r²SCAN+rVV10 gives the palladium germanide PdGe₂ (Pnnm) a formation energy from the elements of -0.19 eV atom⁻¹.
SevenNet-l3i5 (machine-learned potential) gives NbMoRh₂Pt₂Zn₂ (C222) a formation energy from the elements of -0.42 eV atom⁻¹.
DFT-LDA gives NaLiGe₂Cl₆ (R3) (remark: doubtful: it includes the strain energy of another functional's geometry) a formation energy from the elements of -1.36 eV atom⁻¹.
r²SCAN gives LaAl4Si3 (Cmcm) a formation energy from the elements of -0.22 eV atom⁻¹.
r²SCAN gives the Na-Ca-Sn compound Na₁₀CaSn₁₂ (I4̄3m) a formation energy from the elements of -0.33 eV atom⁻¹.
BEEF-vdW predicts that the Ta-Co-Ni compound TaCoNi (Cmcm) has a formation energy from the elements of -0.24 eV atom⁻¹.
r²SCAN+D3(BJ) gives YClBr₂ (C2/m) a formation energy from the elements of -2.47 eV atom⁻¹.
r²SCAN predicts that HfZrN₂IBr (P2₁/m) has a formation energy from the elements of -1.76 eV atom⁻¹.
r²SCAN predicts that CsAgI2 (I4/mcm) has a formation energy from the elements of -1.04 eV atom⁻¹.
DFT-LDA gives K2AuBi (Cmcm) a formation energy from the elements of -0.42 eV atom⁻¹.
r²SCAN predicts that Gd2YCuAl3Si2 (Amm2) has a formation energy from the elements of -0.65 eV atom⁻¹.
HSE gives the lanthanum tantalum oxide LaTa₃O₉ (Pnma) a formation energy from the elements of -3.15 eV atom⁻¹.
r²SCAN gives the Y-Ag-Ga compound Y₃AgGa₂ (P3̄m1) a formation energy from the elements of -0.56 eV atom⁻¹.
r²SCAN gives the Co-In-Al compound Co₅InAl₄ (P4/mmm) a formation energy from the elements of -0.37 eV atom⁻¹.
r²SCAN+rVV10 gives the sodium niobium selenide Na₃NbSe₄ (P4̄2₁c) a formation energy from the elements of -1.15 eV atom⁻¹.
r²SCAN predicts that the Mn-Pd compound Mn₂Pd (Immm) has a formation energy from the elements of -0.35 eV atom⁻¹.
HSE predicts that Pt2Si3 (P63/mmc) (remark: doubtful: it includes the strain energy of another functional's geometry) has a formation energy from the elements of -0.61 eV atom⁻¹.
r²SCAN gives the Sr-Ca-La compound Sr₅Ca₆La (Immm) a formation energy from the elements of 0.04 eV atom⁻¹.
r²SCAN+U gives a configurationally random alloy of Y₀.₃₇₅Lu₀.₆₂₅VO₃ (Pnma) a formation energy from the elements of -3.27 eV atom⁻¹.
PET-OMat-S (machine-learned potential) gives the Ru-Au-Ga compound Ru₂AuGa₄ (I4/mmm) a formation energy from the elements of -0.15 eV atom⁻¹.
r²SCAN+rVV10 predicts that a random alloy of Cd0.114Zn0.886Se (P63mc) has a formation energy from the elements of -0.81 eV atom⁻¹.
GGA-PBEsol predicts that the cobalt gold nickel silicide CoAu₂Ni₃Si₆ (P4mm) has a formation energy from the elements of -0.26 eV atom⁻¹.
r²SCAN predicts that the Sc-Ni-Cu-Ga compound ScNiCuGa (F4̄3m) has a formation energy from the elements of -0.46 eV atom⁻¹.
r²SCAN predicts that B20 TcSi has a formation energy from the elements of -0.52 eV atom⁻¹.
BEEF-vdW predicts that La₄SnAsTe₂ (P2/m) has a formation energy from the elements of -1.40 eV atom⁻¹.
MACE-MPA-0 (machine-learned potential) predicts that ZnGeS3 (R-3) has a formation energy from the elements of -0.32 eV atom⁻¹.
HSE gives Li₃NbS₂Se₂ (Cc) a formation energy from the elements of -1.21 eV atom⁻¹.
r²SCAN+rVV10 predicts that SnTeS₄ (P2/c) has a formation energy from the elements of -0.21 eV atom⁻¹.
PET-OMat-S (machine-learned potential) predicts that the hafnium platinum vanadium sulfide HfPtVS₆ (P312) (remark: doubtful: it includes the strain energy of another functional's geometry) has a formation energy from the elements of -0.83 eV atom⁻¹.
r²SCAN gives the Ca-Ni-Cu compound CaNiCu₂ (R3̄m) a formation energy from the elements of -0.10 eV atom⁻¹.
r²SCAN predicts that the Zr-Zn-Ga compound Zr₂Zn₁₆Ga (R3m) has a formation energy from the elements of -0.18 eV atom⁻¹.
optB86b-vdW gives the Nb-W-Co compound NbW₃Co₈ (P4̄m2) (remark: doubtful: it includes the strain energy of another functional's geometry) a formation energy from the elements of -0.04 eV atom⁻¹.